We ran SCAN on CdGeAsP in I2_12_12_1 and found that its mixing energy relative to CdGeP2 and CdGeAs2 in the I-42d structure is 5.961 meV per atom.